| crystal | symmetry | case | method | remark | result |
|---|---|---|---|---|---|
| CuMn5O12 | C2/m | - | r²SCAN+U+rVV10 | - | site moments (Cu) -0.37 μB |
| Ti₃NbSi₈ | No. 8 | - | r²SCAN-L | doubtful: it includes the strain energy of another functional's geometry | energy of mixing from NbSi2 and TiSi2 in the Cmcm structure -1.016 meV/atom |
| Ca₂NiCuGa | No. 44 | - | r2SCAN | - | nearest neighbours (Ni–Ga) 2.42 Å; nearest neighbours (Cu–Ga) 2.51 Å; nearest neighbours (Ca–Cu) 3.02 Å |
| Ca₀.₇₅Cr₀.₂₅O | No. 225 | random solid solution | r2SCAN | - | energy of formation -2.80 eV/atom |
| Cs₂Rb₃AuP₂ | No. 194 | - | HSE06 | - | calculated least direct gap 1.15 eV; calculated band gap with spin-orbit coupling 0.87 eV; calculated least direct gap with spin-orbit coupling 1.08 eV |
| rubidium zinc bromide (Rb₂ZnBr₄) | No. 14 | - | r²SCAN + spin-orbit coupling | - | valence spin splitting 0.00 meV; valence spin splitting coefficient α 0.00 eV Å; conduction spin splitting 0.00 meV; conduction spin splitting coefficient α 0.00 eV Å |
| La₂Ru₂CGe₂ | No. 12 | substitutional B impurity at the C site, 1 of 4 replaced | vdW-DF3-opt1 | doubtful: it includes the strain energy of another functional's geometry | substitution energy -0.09 eV |
| Sr₂Ni₅Si₄ | No. 12 | - | r2SCAN | - | elastic constant (C11) 157 GPa; elastic constant (C12) -3.4 GPa; elastic constant (C13) 49.9 GPa; elastic constant (C22) 169 GPa; elastic constant (C23) 62.9 GPa; elastic constant (C33) 126 GPa |
| Fe3PtP4 | Pm | - | r2SCAN | - | nearest neighbours (Fe–P) 2.15 Å; nearest neighbours (Pt–P) 2.31 Å |
| YRhPtZn | No. 216 | - | PBEsol | without LO-TO splitting | top optical phonon 202 cm-1 |
| RhSbSe | No. 198 | - | strained cells' levels (r²SCAN, without spin-orbit coupling) | - | holes' deformation potential 1.7 eV |
| C₁₀H₁₄O₂ | No. 14 | - | r²SCAN + spin-orbit coupling | - | valence spin splitting 0.00 meV; valence spin splitting coefficient α 0.00 eV Å; conduction spin splitting 0.00 meV; conduction spin splitting coefficient α 0.00 eV Å |